formula	symmetry	method	remark	result
B6AlPSb6	Imm2	HSE06	-	calculated smallest direct gap 1.474 eV; hole mass (harmonic mean over directions) 0.211 m_e
La4Au3Ge	Pmm2	r²SCAN	the magnetic order is undecided	net moment 0.04 μB per atom
ScZr2N3	P-3m1	r²SCAN	-	net moment 0.00 μB per atom
NiTiVS4	Cm	r2SCAN shifted to the HSE06 gap	-	calculated onset above band gap 0.33 eV; onset of direct absorption at 10 per μm 1.15 eV; direct absorption at 589 nm 35 per μm; efficiency of an ideal solar cell 0.5 μm thick by direct absorption 18.6 %